DFT results

Compound & Space group & Theory & Remark & Magnetic moment [μB per formula unit] \\
\hline
RhLa2CaO6 & R-3 & hybrid DFT (HSE06) & another spin order may be lower & 1.0 \\
Hg2Au4MgPr2 & R-3m & DFT (r2SCAN) & 4f moments left out & 0.00 \\
ThCaO3 & Pnma & DFT (r2SCAN) & - & 0.00 \\
Cu3AsSeS3 & Cm & DFT (r2SCAN) & - & 0.00 \\
ZnCdHf4 & Cmmm & DFT (r2SCAN) & - & 0.00 \\
CoMnSeTe & P3m1 & DFT (PBE) & another spin order may be lower & 5.30 \\
U2Mn3Si5 & P4/mnc & DFT (r2SCAN) & - & 0.00 \\
GaBaSe2 & C2/m & DFT (r2SCAN) & - & 0.00 \\
BiCdCs & P4/nmm & r2SCAN+rVV10 & - & 0.00 \\
AlLuO3 & I41/a & hybrid DFT (HSE06) & - & 0.00 \\
Mo2CrPdN & P4/mmm & DFT (r2SCAN) & doubtful; another spin order may be lower & 1.23 \\
NpLiRb2Cl6 & Fm-3m & r2SCAN+rVV10 & - & 4.0 \\
ZnMg2F6 & P42/mnm & DFT (r2SCAN) & - & 0.00 \\
CoMoP2 & P63/mmc & DFT (r2SCAN) & - & 0.00 \\
otavite (CdCO3) & R-3c & optB86b-vdW & - & 0.00 \\
CsBa2Ta2O9B & Pmc21 & DFT (r2SCAN) & - & 0.00 \\